triclinic ordered Hf₀.₈₇₅Zr₀.₁₂₅O₂ (P1̄), Nb atom occupying a Zr lattice site (Nb_Zr) / the study of a defect in HSE06 (with r2SCAN's lattice and size correction) / donor ionisation energy EC − ED calculated with HSE06 2.09 eV / HSE06 acceptor ionisation energy of the defect, measured from the top of the valence band 4.30 eV / depth of the deepest CTL from the closest band edge (HSE06 hybrid functional) 2.09 eV
triclinic GeSeS (P1̄), S monovacancy (V_S) / the study of a defect in HSE06 (with r2SCAN+rVV10's lattice and size correction) / donor ionisation energy EC − ED calculated with HSE06 2.26 eV / HSE06 acceptor ionisation energy of the defect, measured from the top of the valence band 2.11 eV / depth of the deepest anion vacancy level from the nearest band edge (HSE06) 0.38 eV